CuSbBr4 in P2/m by MACE-MPA-0+D3(BJ) (machine-learned potential) => unit cell volume 170.5 Å³, number of atoms in the cell 6
PdSb2 in Pa-3 by CHGNet 0.3.0 (machine-learned potential) => volume of the unit cell (12 atoms) 283.4 Å³
CuFeF₄ in Cmmm by PBEsol => unit cell volume (Z = 2) 140.9 Å³
Ba₄CuZn in P4/mmm by PET-OMat-S (machine-learned potential) => cell volume V (6 atoms) 251.6 Å³, volume per atom 41.94 Å³
EuTi2As2 in I4/mmm by PBE => unit cell volume (Z = 2) 206.2 Å³, volume per atom 20.62 Å³
CaYAsS in P4/mmm by PBEsol => conventional cell volume (4 atoms) 92.49 Å³, volume per atom 23.12 Å³
MoRe₆Co in P-6m2 by PBEsol => unit-cell volume 113.1 Å³, number of atoms in the cell 8
Pd5B in P21/c by PBEsol => unit-cell volume (Z = 4) 323.8 Å³